{"formula": "tantalum vanadium oxide TaVO4", "sg": "P2/c", "case": "neutral vanadium vacancy, V-rich chemical potentials", "xc": "r²SCAN+U", "change in net magnetic moment [μ_B]": 1}